[r2SCAN] SrZrGe2O7 in C2: switching barrier upper bound = 446 meV/atom, ideal switching field upper bound = 135 MV/cm, non-polar reference's energy above the crystal = 446 meV/atom